First-principles data

amorphous HfSiO4, interstitial Na
functional: HSE06
remark: this method failed its lab check; a learned potential made the glass; the carrier often lies away from the defect
standard deviation over sites of the +1/0 transition level above the valence band edge: 0.17 eV

a-Y–O (40 at.% Y and 60 at.% O), nickel interstitial defect
functional: HSE06
remark: this method failed its lab check; a learned potential made the glass
standard deviation over sites of the +3/+2 transition level above the valence band edge: 0.27 eV
standard deviation over sites of the +2/+1 transition level above the valence band edge: 0.35 eV
standard deviation over sites of the +1/0 transition level above the valence band edge: 0.14 eV

a-La–Hf–O (18.2 at.% La, 18.2 at.% Hf and 63.6 at.% O), silicon incorporated on the hafnium site
functional: HSE06
remark: this method failed its lab check; a learned potential made the glass
standard deviation over sites of the 0/-2 transition level above the valence band edge: 0.14 eV

a-W–O (25 at.% W and 75 at.% O), zirconium incorporated on the tungsten site
functional: HSE06
remark: this method failed its lab check; a learned potential made the glass
standard deviation over sites of the 0/-1 transition level above the valence band edge: 0.34 eV
standard deviation over sites of the -1/-2 transition level above the valence band edge: 0.45 eV
standard deviation over sites of the 0/-2 transition level above the valence band edge: 0.26 eV